DFT results

lithium orthotitanate (space group Cmcm)
functional: Meep, on r2SCAN with the gap of HSE06
metalens zone efficiency at 633 nm: 16.2 %